- RbNa2BiCl6 (R3): r²SCAN+rVV10 magnitude of e²qQ/h at the Bi site 41.9 MHz, highest ν_NQR(Bi) 6.98 MHz
- NiPtTe2 (R3m): r²SCAN+rVV10 number of 3d electrons per nickel atom in filled states 8.9, occupied Ni 3d band center relative to the Fermi level -1.92 eV, number of 5d electrons per platinum atom in filled states 8.9, occupied Pt 5d band center relative to the Fermi level -3.70 eV, number of 5s electrons per tellurium atom in filled states 1.9, occupied Te 5s band center relative to the Fermi level -11.85 eV
- Hg2Sb3I (C2/c): r²SCAN+rVV10 calculated direct gap E_g^dir 1.14 eV, calculated E_g^SOC 0.95 eV
- AlB2-type zirconium diboride (P6/mmm), -2.4% uniaxial strain along [1-100], other dimensions held: HSE06 lowest optical-branch frequency at the BZ center (negative for an imaginary mode) 470.6 cm-1
- K2TlTaSe4 (I-42m): ωB97X calculated E_g (direct) 7.384 eV
- NiPS (P2_13): r2SCAN Ni 3d PDOS at E_F (states/eV/Ni atom) 0.86, P 3p PDOS at E_F (states/eV/P atom) 0.28, S 3p PDOS at E_F (states/eV/S atom) 0.26
- Nb2SeS (Pmm2), 4 + 4 superlattice: SOGGA volume per atom 16.0 Å³/atom
- In2Ga9Al (P4/mmm): r2SCAN main component V_zz of the EFG tensor at In -1.48 ×10²¹ V/m², In quadrupolar asymmetry parameter η_Q 0.00, magnitude of e²qQ/h at the In site 27.6 MHz, highest ν_NQR(In) 4.61 MHz, main component V_zz of the EFG tensor at Al 0.78 ×10²¹ V/m², Al quadrupolar asymmetry parameter η_Q 0.00